Calculated properties

Ag vacancy in AgMoO2(PO4) in P21/c (site 4e at 0.08 0.21 0.13) was studied in r2SCAN with HSE06 band edges (remark: further charges may be stable), where its ε(0/-1) − Ev equals 0.88 eV and its Ec − ε(0/-1) equals 2.48 eV.
Within r²SCAN, trigonal Ti2Ni3CuAl2 in #156 is found to have a ρλ product along the least favorable axis of 54.2 ×10⁻¹⁶ Ω m².
Within r2SCAN+rVV10, W3Se2S4 in P3m1 is found to have an energy above hull (E_hull) of 20 meV/atom, a cohesive energy of 5.56 eV per atom, a density of 7.93 g/cm^3 and a SOC-corrected formation energy of -0.771 eV per atom.
monoclinic BaTe2F10 in #15 was studied in r²SCAN, where its non-SOC r2SCAN band gap equals 5.64 eV.
Hole carriers in monoclinic SrLa2WO7 in #14 was studied in r2SCAN with spin–orbit coupling (remark: The holes are so heavy that they may hop rather than move in bands, which the calculation assumes), where its S (300 K, doping 1e+18 cm⁻³) equals 711 μV/K, its S (300 K, doping 1e+19 cm⁻³) equals 513 μV/K, its S (300 K, doping 1e+20 cm⁻³) equals 317 μV/K and its S (300 K, doping 1e+21 cm⁻³) equals 140 μV/K.
orthorhombic Ag2GeSe2S in #36 was studied in r2SCAN with spin–orbit coupling (remark: The undoped crystal's own electrons and holes change the coefficient by 10 μV/K or more up to 10¹⁸ per cm³ at 600 K and up to 10¹⁹ at 900 K, and the second set's often at heavier doping and lower temperature too. Those values, of which some even have their sign reversed, hang on the gap, and on giving electrons and holes the same relaxation time. r2SCAN usually makes a gap too narrow. HSE06 gives these bands a gap of 1.05 eV), where its 300 K thermoelectric power (TEP) without doping equals -620 μV/K, its 600 K thermoelectric power (TEP) without doping equals -314 μV/K and its 900 K thermoelectric power (TEP) without doping equals -212 μV/K.
Within r²SCAN, hexagonal HfCo6As4 in #187 is found to have a number of electrons in occupied 5d states per Hf atom of 3.1, a mean energy of the filled hafnium 5d states measured from the Fermi level of -3.70 eV, a number of electrons in occupied 3d states per Co atom of 7.9, a mean energy of the filled cobalt 3d states measured from the Fermi level of -2.30 eV, a number of electrons in occupied 4s states per As atom of 1.6 and a mean energy of the filled arsenic 4s states measured from the Fermi level of -12.88 eV.
Within r2SCAN+rVV10, body-centered cubic K(100) grown on orthorhombic perovskite BaTiO3(100) is found to have a shortest nearest-neighbour distance across the interface of 2.62 Å and an interfacial dipole of -1.99 eV.
Within r²SCAN, orthorhombic BaCaSi in #62 is found to have a second-order elastic constant C44 of 27.3 GPa, a second-order elastic constant C55 of 18.7 GPa and a second-order elastic constant C66 of 23.8 GPa.
ZnBeBPN4 in I-4 was studied in r²SCAN, where its ΔHf equals -0.87 eV per atom.
hexagonal Gd2CBr in #194 was studied in r²SCAN, where its intensity reflection coefficient at 450 nm equals 29 %, its intensity reflection coefficient at 550 nm equals 22 %, its intensity reflection coefficient at 633 nm equals 23 % and its intensity reflection coefficient at 650 nm equals 23 %.
CoGeOS in P21/m was studied in r2SCAN+rVV10, where its intralayer electron effective mass equals 1.3 m_e, its n-type DOS effective mass equals 4.1 m_e, its effective density of states for electrons at room temperature equals 2.1e+20 cm⁻³, its energy separation to the next conduction band of the same spin equals 0.38 eV, its hole effective mass equals 0.85 m_e and its effective mass of holes within the layers equals 0.57 m_e.